First-principles data

When tetragonal ScAg₂ (space group #139) is calculated with r2SCAN, the cell volume is 111.3 Å³ and the number of formula units Z is 2.
When rhombohedral HgGa₂Se₂ (space group #166) is calculated with r2SCAN+rVV10, the cell volume (hexagonal axes, Z = 3) is 395.2 Å³.
When Rb2La2PuO6 (space group C2/m) is calculated with r2SCAN, the cell volume (Z = 2) is 459.4 Å³ and the volume per atom is 20.88 Å³.
When monoclinic La₁₂Bi₃SbO₂₈ (space group #12) is calculated with r2SCANh, the cell volume is 1382 Å³, the number of atoms in the cell is 88 and the volume per atom is 15.71 Å³.